{"formula": "orthorhombic perovskite AlScO₃", "xc": "MS2", "conventional cell volume (Z = 4) [Å³]": 185.2}
{"formula": "CaCuPN", "sg": "P4/nmm", "xc": "HSE03", "conventional cell volume (Z = 2) [Å³]": 115.1}
{"formula": "GaAl₂Zr", "sg": "I4/mmm", "xc": "DFT-PBEsol", "conventional cell volume (8 atoms) [Å³]": 137.8}
{"formula": "TiSnBa₂O₆", "sg": "P4mm", "xc": "DFT-PBEsol", "conventional cell volume (Z = 1) [Å³]": 133.9}
{"formula": "AlGa₃N₃As", "sg": "P3m1", "xc": "DFT (LDA)", "conventional cell volume [Å³]": 107.0, "number of formula units Z": 1, "volume per atom [Å³]": 13.38}
{"formula": "GaN", "sg": "P6₃/mmc", "xc": "GFN1-xTB (tight binding)", "conventional cell volume (Z = 2) [Å³]": 45.20, "volume per atom [Å³]": 11.30}
{"formula": "SnHgPb₂TeSe₃", "sg": "Pm", "xc": "DFT-PBEsol", "conventional cell volume [Å³]": 222.0, "number of atoms in the cell": 8, "volume per atom [Å³]": 27.75}
{"formula": "MgBiLaSiO₆", "sg": "P2₁", "xc": "DFT-HSE06", "conventional cell volume (Z = 2) [Å³]": 222.8}
{"formula": "AsNbS₄", "sg": "P-6m2", "xc": "PBE+D3(BJ)", "conventional cell volume (6 atoms) [Å³]": 114.3}
{"formula": "Ga₄PAs₃", "sg": "Pmm2", "xc": "r2SCAN+D3(BJ)", "conventional cell volume [Å³]": 174.2, "number of formula units Z": 1}
{"formula": "AlGa₂N₂As", "sg": "P3m1", "xc": "DFT-HSE06", "conventional cell volume (Z = 2) [Å³]": 171.6, "volume per atom [Å³]": 14.30}
{"formula": "RuZn₁₆Si₁₅N₃₂", "sg": "P1", "xc": "r2SCANh", "conventional cell volume [Å³]": 661.8, "number of atoms in the cell": 64}